First-principles data

β-TiFeH in Pmma | r2SCAN | E_above_hull: 124 meV/atom | E_coh per atom: 4.15 eV atom⁻¹ | total density of states (TDOS) at EF: 0.39 per eV per atom | bare Sommerfeld coefficient: 2.76 mJ/(mol K²) | mass density: 5.94 g/cc
Ca3Mg7Al2 in R-3m | r2SCAN | E_above_hull: 64 meV/atom | E_coh per atom: 2.21 eV atom⁻¹ | total density of states (TDOS) at EF: 0.50 per eV per atom | bare Sommerfeld coefficient: 14.2 mJ/(mol K²) | mass density: 1.85 g/cc
LaCuSb in P6_3/mmc | r2SCAN | E_above_hull: 93 meV/atom | E_coh per atom: 4.39 eV atom⁻¹ | total density of states (TDOS) at EF: 0.10 per eV per atom | bare Sommerfeld coefficient: 0.66 mJ/(mol K²) | mass density: 7.22 g/cc | ΔEf with SOC: -0.931 eV atom⁻¹
La5InSi2 in I4/mcm | r2SCAN | E_above_hull: 0.0 meV/atom | E_coh per atom: 4.56 eV atom⁻¹ | total density of states (TDOS) at EF: 0.84 per eV per atom | bare Sommerfeld coefficient: 15.92 mJ/(mol K²) | mass density: 5.87 g/cc
Ba3Mg7Ge4 in C2/m | r2SCAN | E_above_hull: 74 meV/atom | E_coh per atom: 2.82 eV atom⁻¹ | total density of states (TDOS) at EF: 0.32 per eV per atom | bare Sommerfeld coefficient: 10.6 mJ/(mol K²) | mass density: 3.96 g/cc
Chevrel-phase CeMo6Se8 in R-3 | r2SCAN | E_above_hull: 0.0 meV/atom | E_coh per atom: 4.74 eV atom⁻¹ | total density of states (TDOS) at EF: 0.52 per eV per atom | bare Sommerfeld coefficient: 18.4 mJ/(mol K²) | mass density: 7.07 g/cc
Y6AgZn5 in Cmmm | r2SCAN | E_above_hull: 2 meV/atom | E_coh per atom: 3.29 eV atom⁻¹ | total density of states (TDOS) at EF: 0.80 per eV per atom | bare Sommerfeld coefficient: 22.7 mJ/(mol K²) | mass density: 5.86 g/cc
La2Ir4GaGe3 in P-4m2 | r2SCAN | E_above_hull: 0.0 meV/atom | E_coh per atom: 5.95 eV atom⁻¹ | total density of states (TDOS) at EF: 0.60 per eV per atom | bare Sommerfeld coefficient: 14.2 mJ/(mol K²) | mass density: 11.85 g/cc | ΔEf with SOC: -0.859 eV atom⁻¹
Ag4In5Ga2 in P-1 | r2SCAN | E_above_hull: 74 meV/atom | E_coh per atom: 2.63 eV atom⁻¹ | total density of states (TDOS) at EF: 0.34 per eV per atom | bare Sommerfeld coefficient: 8.9 mJ/(mol K²) | mass density: 8.20 g/cc
Pd8Au2B in Imm2 | r2SCAN | E_above_hull: 48 meV/atom | E_coh per atom: 4.29 eV atom⁻¹ | total density of states (TDOS) at EF: 0.67 per eV per atom | bare Sommerfeld coefficient: 17.5 mJ/(mol K²) | mass density: 12.72 g/cc | ΔEf with SOC: -0.130 eV atom⁻¹
CuAl in Cm | r2SCAN | E_above_hull: 67 meV/atom | E_coh per atom: 3.91 eV atom⁻¹ | total density of states (TDOS) at EF: 0.19 per eV per atom | bare Sommerfeld coefficient: 0.92 mJ/(mol K²) | mass density: 5.73 g/cc; vs measured: CuAl (η, C2/m): density = 5.31 g/cm³
Ti2WFe in P4/mmm | r2SCAN | E_above_hull: 121 meV/atom | E_coh per atom: 5.52 eV atom⁻¹ | total density of states (TDOS) at EF: 1.05 per eV per atom | bare Sommerfeld coefficient: 9.92 mJ/(mol K²) | mass density: 9.42 g/cc | ΔEf with SOC: -0.016 eV atom⁻¹
Y3Ni6Ga2 in Im-3m | r2SCAN | E_above_hull: 0.0 meV/atom | E_coh per atom: 4.70 eV atom⁻¹ | total density of states (TDOS) at EF: 0.64 per eV per atom | bare Sommerfeld coefficient: 16.5 mJ/(mol K²) | mass density: 7.27 g/cc
Ca8N in Fm-3m | r2SCAN | E_above_hull: 51 meV/atom | E_coh per atom: 2.63 eV atom⁻¹ | total density of states (TDOS) at EF: 0.73 per eV per atom | bare Sommerfeld coefficient: 15.39 mJ/(mol K²) | mass density: 1.73 g/cc
ZrSi2 in Fddd | r2SCAN | E_above_hull: 131 meV/atom | E_coh per atom: 5.53 eV atom⁻¹ | total density of states (TDOS) at EF: 0.32 per eV per atom | bare Sommerfeld coefficient: 2.25 mJ/(mol K²) | mass density: 4.92 g/cc; vs measured: ZrSi2 (Cmcm): density = 4.9 g/cm³ (300 K)
V6WRh in Cmmm | r2SCAN | E_above_hull: 18 meV/atom | E_coh per atom: 5.38 eV atom⁻¹ | total density of states (TDOS) at EF: 0.79 per eV per atom | bare Sommerfeld coefficient: 14.96 mJ/(mol K²) | mass density: 9.09 g/cc | ΔEf with SOC: -0.198 eV atom⁻¹
PbTe3 in P4/nmm | r2SCAN+rVV10 | E_above_hull: 90 meV/atom | E_coh per atom: 2.81 eV atom⁻¹ | total density of states (TDOS) at EF: 0.46 per eV per atom | bare Sommerfeld coefficient: 4.36 mJ/(mol K²) | mass density: 7.45 g/cc | ΔEf with SOC: -0.125 eV atom⁻¹
LaAgZnAl2 in I-4m2 | r2SCAN | E_above_hull: 39 meV/atom | E_coh per atom: 3.51 eV atom⁻¹ | total density of states (TDOS) at EF: 0.37 per eV per atom | bare Sommerfeld coefficient: 4.40 mJ/(mol K²) | mass density: 5.83 g/cc
Hf4AlAsN2 in P-6m2 | r2SCAN | E_above_hull: 119 meV/atom | E_coh per atom: 6.44 eV atom⁻¹ | total density of states (TDOS) at EF: 0.30 per eV per atom | bare Sommerfeld coefficient: 5.60 mJ/(mol K²) | mass density: 11.32 g/cc | ΔEf with SOC: -1.256 eV atom⁻¹
CePtGa3 in I4mm | r2SCAN | E_above_hull: 6 meV/atom | E_coh per atom: 4.50 eV atom⁻¹ | total density of states (TDOS) at EF: 0.63 per eV per atom | bare Sommerfeld coefficient: 7.40 mJ/(mol K²) | mass density: 9.21 g/cc | ΔEf with SOC: -0.863 eV atom⁻¹
Ag5Au2 in C2/c | r2SCAN | E_above_hull: 10 meV/atom | E_coh per atom: 3.08 eV atom⁻¹ | total density of states (TDOS) at EF: 0.27 per eV per atom | bare Sommerfeld coefficient: 4.48 mJ/(mol K²) | mass density: 12.74 g/cc | ΔEf with SOC: -0.050 eV atom⁻¹
Ti4Pd5Ag in P4/mmm | r2SCAN | E_above_hull: 47 meV/atom | E_coh per atom: 4.69 eV atom⁻¹ | total density of states (TDOS) at EF: 0.83 per eV per atom | bare Sommerfeld coefficient: 19.6 mJ/(mol K²) | mass density: 8.85 g/cc
Mg2HfZr9 in P4/mmm | r2SCAN | E_above_hull: 58 meV/atom | E_coh per atom: 5.04 eV atom⁻¹ | total density of states (TDOS) at EF: 1.09 per eV per atom | bare Sommerfeld coefficient: 30.8 mJ/(mol K²) | mass density: 6.37 g/cc | ΔEf with SOC: 0.041 eV atom⁻¹
EuThGe2O7 in C2 | r2SCAN | E_above_hull: 64 meV/atom | E_coh per atom: 5.97 eV atom⁻¹ | total density of states (TDOS) at EF: 0.13 per eV per atom | bare Sommerfeld coefficient: 3.3 mJ/(mol K²) | mass density: 6.19 g/cc | ΔEf with SOC: -2.720 eV atom⁻¹
PdSe2S2 in P-1 | r2SCAN | E_above_hull: 94 meV/atom | E_coh per atom: 3.13 eV atom⁻¹ | total density of states (TDOS) at EF: 0.45 per eV per atom | bare Sommerfeld coefficient: 5.30 mJ/(mol K²) | mass density: 5.16 g/cc
LaScAu4Al2 in R-3m | r2SCAN | E_above_hull: 101 meV/atom | E_coh per atom: 4.35 eV atom⁻¹ | total density of states (TDOS) at EF: 0.49 per eV per atom | bare Sommerfeld coefficient: 9.20 mJ/(mol K²) | mass density: 10.6 g/cc | ΔEf with SOC: -0.772 eV atom⁻¹
Sr2Cu2Al3 in C2/m | r2SCAN | E_above_hull: 40 meV/atom | E_coh per atom: 3.42 eV atom⁻¹ | total density of states (TDOS) at EF: 0.38 per eV per atom | bare Sommerfeld coefficient: 6.23 mJ/(mol K²) | mass density: 4.19 g/cc
La4IrTeSe2 in P2/m | r2SCAN+rVV10 | E_above_hull: 53 meV/atom | E_coh per atom: 5.80 eV atom⁻¹ | total density of states (TDOS) at EF: 0.63 per eV per atom | bare Sommerfeld coefficient: 11.84 mJ/(mol K²) | mass density: 7.23 g/cc | ΔEf with SOC: -1.737 eV atom⁻¹
Sr2ZnGe3 in Fmmm | r2SCAN | E_above_hull: 26 meV/atom | E_coh per atom: 3.36 eV atom⁻¹ | total density of states (TDOS) at EF: 0.38 per eV per atom | bare Sommerfeld coefficient: 5.34 mJ/(mol K²) | mass density: 5.17 g/cc
La2MgGe6 in C2/m | r2SCAN | E_above_hull: 0.0 meV/atom | E_coh per atom: 4.23 eV atom⁻¹ | total density of states (TDOS) at EF: 0.19 per eV per atom | bare Sommerfeld coefficient: 4.05 mJ/(mol K²) | mass density: 6.01 g/cc
MoB2 in P6_3/mmc | r2SCAN | E_above_hull: 0.0 meV/atom | E_coh per atom: 6.45 eV atom⁻¹ | total density of states (TDOS) at EF: 0.24 per eV per atom | bare Sommerfeld coefficient: 1.68 mJ/(mol K²) | mass density: 7.13 g/cc; vs measured: MoB2 (hexagonal, P6/mmm): cohesive energy = 6.55 eV per atom (atomization energy from thermochemical data at 298 K); MoB2 (phase not stated): Sommerfeld coefficient = 3.39 mJ/(mol K²), density = 7.8 g/cm³
Ag3Mo2O8 in Cmce | r2SCAN | E_above_hull: 31 meV/atom | E_coh per atom: 4.63 eV atom⁻¹ | total density of states (TDOS) at EF: 0.19 per eV per atom | bare Sommerfeld coefficient: 5.9 mJ/(mol K²) | mass density: 5.52 g/cc